Computed values

- gold bismuth antimonide (AuBiSb) [P213, no. 198]: r²SCAN+rVV10 Fermi-level DOS projected onto Au 5d orbitals (per eV per Au atom) 0.15, Fermi-level DOS projected onto Bi 6s orbitals (per eV per Bi atom) 0.048, Fermi-level DOS projected onto Bi 6p orbitals (per eV per Bi atom) 0.43, Fermi-level DOS projected onto Sb 5s orbitals (per eV per Sb atom) 0.054, Fermi-level DOS projected onto Sb 5p orbitals (per eV per Sb atom) 0.57